vdW-DF-C09 predicts that Mg2CdZnSe4 (space group Cm, monoclinic) has a volume per atom of 26.2 Å^3/atom.

hybrid DFT (HSE06) predicts that C17H15N3O3 (space group Cc, monoclinic) has a calculated Eg (direct) of 3.07 eV and a calculated fundamental gap including spin–orbit effects of 3.07 eV.

AM05 predicts that LiAgIn2Se4 (space group I-4, tetragonal) has a me* of 0.13 m_e.

r²SCAN+U predicts that MgMoO3 (space group Pnma, orthorhombic) has a crystal density of 5.22 g/cm^3 and an energy above the convex hull of competing phases of 84 meV atom⁻¹.